Calculated properties

1. SiO2 in Pna2_1, orthorhombic: SevenNet-l3i5+D3(BJ) (machine-learned potential) volume of the conventional unit cell (12 atoms) 173.6 Å³
2. Lu in P6_3/mmc, hexagonal: PBE+D3 volume of the conventional unit cell 55.64 Å³, number of atoms in the cell 2
3. Au2KAs in R-3m, rhombohedral: HSEsol volume of the conventional unit cell (hexagonal axes, 24 atoms) 797.3 Å³, volume per atom 33.22 Å³
4. Cu4Li22O13 in C2/m, monoclinic: r2SCAN meta-GGA volume of the conventional unit cell 679.4 Å³, number of formula units Z 2
5. PtRuMoW in Pmmm, orthorhombic: PET-MAD-S 1.6 (machine-learned potential) volume of the conventional unit cell 59.48 Å³, number of formula units Z 1
6. Ba2SeS2 in C2/m, monoclinic: r2SCAN+D4 volume of the conventional unit cell (Z = 2) 309.8 Å³
7. Zn2Mg3STe4 in Cm, monoclinic: DFT (PBEsol) volume of the conventional unit cell 580.8 Å³, number of atoms in the cell 20, volume per atom 29.04 Å³
8. NbTi2Ge6 in C222, orthorhombic: r2SCAN meta-GGA volume of the conventional unit cell 286.0 Å³, number of atoms in the cell 18
9. InCuY in P-62m, hexagonal: r2SCAN meta-GGA volume of the conventional unit cell (Z = 3) 188.4 Å³
10. AlWCo2 in P4/mmm, tetragonal: MS-PBEl volume of the conventional unit cell (4 atoms) 48.02 Å³, volume per atom 12.00 Å³
11. SnTiMg2O6 in R3, rhombohedral: r2SCAN+D3(BJ) volume of the conventional unit cell (hexagonal axes) 319.6 Å³, number of formula units Z 3
12. Sn3RhLa in I4mm, tetragonal: r2SCAN meta-GGA volume of the conventional unit cell 250.9 Å³, number of atoms in the cell 10
13. Ti2TlF7 in Cmmm, orthorhombic: r2SCAN meta-GGA volume of the conventional unit cell (20 atoms) 273.2 Å³
14. Pb4O2SBr2 in C2/m, monoclinic: r2SCAN meta-GGA volume of the conventional unit cell 469.2 Å³, number of atoms in the cell 18, volume per atom 26.07 Å³
15. HgSO4 in Pmn2_1, orthorhombic: DFT (PBE) volume of the conventional unit cell (Z = 2) 167.8 Å³, volume per atom 13.98 Å³
16. Nb4Ta26CsS4 in P4/mmm, tetragonal: r2SCAN meta-GGA volume of the conventional unit cell 674.1 Å³, number of atoms in the cell 35, volume per atom 19.26 Å³
17. CdBeSSe in R3m: r2SCAN meta-GGA volume of the conventional unit cell (hexagonal axes) 507.9 Å³, number of atoms in the cell 24, volume per atom 21.16 Å³
18. cubic MoC in Fm-3m: DFT (PBE) volume of the conventional unit cell (Z = 4) 83.28 Å³
19. Ru2Ba2O7 in Fd-3m, cubic: PET-OMat-S (machine-learned potential) volume of the conventional unit cell 1268 Å³, number of formula units Z 8
20. Nb2Si3C5 in R3m, rhombohedral: DFT (PBE) volume of the conventional unit cell (hexagonal axes, Z = 3) 360.2 Å³, volume per atom 12.01 Å³
21. WTaSi2 in P4/mmm, tetragonal: DFT (PBE) volume of the conventional unit cell (4 atoms) 65.80 Å³, volume per atom 16.45 Å³
22. AlZn2Y in R-3m, rhombohedral: SCAN volume of the conventional unit cell (hexagonal axes) 228.6 Å³, number of atoms in the cell 12
23. SnAgYTe3 in Imm2, orthorhombic: HSEsol volume of the conventional unit cell (12 atoms) 351.1 Å³, volume per atom 29.26 Å³
24. Bi2MgTe4 in C2/m: r2SCAN+rVV10 volume of the conventional unit cell 469.4 Å³, number of formula units Z 2
25. ZnPt4MgLi2 in P4/mmm, tetragonal: r2SCAN meta-GGA volume of the conventional unit cell 109.7 Å³, number of formula units Z 1
26. Sc2Ra3S6 in I4/mmm, tetragonal: r2SCAN+rVV10 volume of the conventional unit cell (Z = 2) 631.4 Å³, volume per atom 28.70 Å³
27. CoBa2B2O6 in C2/m, monoclinic: r2SCAN meta-GGA (remark: not the ground state) volume of the conventional unit cell 276.0 Å³, number of formula units Z 2
28. NbTa2Ti3C6 in P2/m, monoclinic: r2SCAN meta-GGA volume of the conventional unit cell (Z = 1) 128.4 Å³
29. Bi3Tl3Ho10 in P-62m, hexagonal: r2SCAN+rVV10 volume of the conventional unit cell (Z = 1) 446.9 Å³, volume per atom 27.93 Å³
30. Fe5Eu in P6/mmm, hexagonal: DFT (PBEsol) volume of the conventional unit cell (6 atoms) 82.39 Å³, volume per atom 13.73 Å³
31. SnPd8Ge2 in Immm, orthorhombic: r2SCAN meta-GGA volume of the conventional unit cell (22 atoms) 343.4 Å³
32. C17H16HgO2S2 in P21: r2SCAN+rVV10 volume of the conventional unit cell 771.4 Å³, number of atoms in the cell 76, volume per atom 10.15 Å³